Simulation summary

Crystal; Symmetry; Case; Functional; Binding energy of the lowest Q = 0 exciton [eV]; EX (lowest bright state) [eV]; Refractive index at 589 nm including excitonic effects; observed
TiGeO₄; I4̄; +1.5% equibiaxial strain in (001), other strain components zero; HSE06+BSE; 2.207; 4.328; 1.728; -
geikielite (MgTiO3); R-3; -; HSE06+BSE; 0.955; 4.374; 2.227; refractive index 2.19 (geikielite (hexagonal), mean index)